First-principles data

Crystal & Symmetry & Functional & Result \\
\hline
Ca$_8$Mg$_2$Pt & C2/m & DFT-r2SCAN & unit cell volume 749.8 Å³; number of formula units Z 2; volume per atom 34.08 Å³ \\
ZnBi$_2$SnO$_6$ & R3 & DFT-PBEsol & volume of the conventional unit cell (hexagonal axes, 30 atoms) 401.5 Å³; volume per atom 13.38 Å³ \\
Ba$_3$SrGa$_4$Si$_4$ & P$\bar{6}$m2 & DFT-r2SCAN & unit cell volume 312.9 Å³; number of formula units Z 1 \\
ZrCu2Ga & P63/mmc & DFT-r2SCAN & volume of the conventional unit cell (Z = 2) 121.0 Å³; volume per atom 15.12 Å³ \\